Calculated properties

SnNi [P63/mmc] by r²SCAN -> net moment 0.00 μB/formula unit
SnZnP2O7 [P-1] by HSE06 -> magnetic moment per formula unit 0.00 μB
AlV3H [Pm-3m] by r2SCAN+rVV10 -> total magnetic moment per formula unit 0.00 μB
CdBe3Te4 [P-4m2] by r²SCAN -> total spin moment per formula unit 0.00 μB